DFT results

## L12 Ni3Pt, biaxially strained by +2% in the (110) plane, cell otherwise fixed
r²SCAN results
electronic DOS in a window of about ±0.2 eV centered on the Fermi energy: 1.112 states/eV per atom
avg. Fermi velocity vF: 3.015 10⁵ m/s
spin polarization near EF: -71.30 %
largest local spin magnetic moment μ_spin: 0.920 μ_B
ΔE vs. the undeformed cell: 12.61 meV per atom
mean in-plane stress (negative in compression): 8.532 GPa

## Ga4PdRh3Ca2 (space group #115)
r²SCAN results
Ca 3d PDOS at EF (states/eV/Ca atom): 0.24
Rh 4d PDOS at EF (states/eV/Rh atom): 0.38
Pd 4d PDOS at EF (states/eV/Pd atom): 0.11
Ga 4s PDOS at EF (states/eV/Ga atom): 0.055
Ga 4p PDOS at EF (states/eV/Ga atom): 0.38

## FeMgF4 (space group #65), (100) facet, F-terminated, with MgFeF2 beneath, from the bulk band edges
r²SCAN+U results
surface ionisation energy: 5.69 eV

## TiFe2Ba3O9 (space group #164)
r²SCAN+U results
density-of-states mass of conduction electrons: 6.1 m_0
NC (300 K): 3.8e+20 per cm³
gap to the next-higher conduction band in the same spin channel: 0.31 eV
absolute energy difference between the majority- and minority-spin conduction band edges: 0.71 eV
effective mass of holes: 3.0 m_0
hole DOS effective mass: 1.9 m_0

## ZrIr3 on 4H-SiC(0001)
r²SCAN results
interfacial energy per unit area (γ_int): 1.25 J/m^2

## PuBrCl3 (space group #63)
r²SCAN+rVV10 results
EFG Vzz (Br): 11.7 ×10²¹ V/m²
bromine electric field gradient (EFG) asymmetry parameter: 0.70
Br quadrupolar coupling constant CQ (absolute value): 87.5 MHz
highest nuclear quadrupole resonance frequency of bromine: 47.2 MHz

## InMo4GeC2 (space group #187), substitutional N on the C site, on 1 of 8 sublattice sites
GGA-PBEsol results
electronic DOS in a window of about ±0.4 eV centered on the Fermi energy: 0.594 states/eV per atom

## CeTlRb2Cl6 (space group #14)
HSE results
calculated smallest direct band-gap energy Eg,dir: 4.78 eV

## Mg2CaNAs (space group #123)
r²SCAN results
volume: 17.1 A^3/atom

## stannite-type copper magnesium tin sulfide, substitutional Sm on the Cu site
r²SCAN with HSE06 band edges results
remark: further charges may be stable; 4f levels left out
(2+/0) charge transition level above the VBM: 1.00 eV
(2+/0) charge transition level below the CBM: 0.48 eV

## Al2Pt2ZrMg (space group #164)
r²SCAN results
modulus of elasticity in shear: 54.0 GPa
tensile modulus: 144 GPa
Poisson's ratio: 0.33
ρ_calc: 9.27 g/cc
bulk modulus −V(∂P/∂V): 138 GPa
A^U: 0.37

## Al5CuNi6 (space group #71), substitutional Fe on the Ni site (next to 6 Al, 2 Cu and 6 Ni), dopant: Fe, 8.33%
vdW-DF-cx results
electronic DOS in a window of about ±0.4 eV centered on the Fermi energy: 0.546 states/eV per atom
spin polarization near EF: -1.56 %
net magnetic moment of the simulation cell (spin only): 0.723 μ_B
largest local spin magnetic moment μ_spin: 0.577 μ_B

## Ag9BS6 (space group #1), electron transport
HSE06 with spin–orbit coupling results
maximum power factor divided by relaxation time at 300 K: 1.8 ×10¹⁰ W/(m K² s)
maximum power factor divided by relaxation time at 600 K: 4.8 ×10¹⁰ W/(m K² s)
maximum power factor divided by relaxation time at 900 K: 8.3 ×10¹⁰ W/(m K² s)

## CdCu2SiS4 (space group #121), (103) facet, Cu-terminated, with S beneath, from the bulk band edges
r²SCAN results
surface EA: 3.89 eV

## Zr3N4 (space group Pnma)
r²SCAN results
remark: without LO-TO splitting
top zone-centre optical mode: 779 cm-1

## Cu2Y (space group #74)
BEEF-vdW results
E_f: -0.29 eV per atom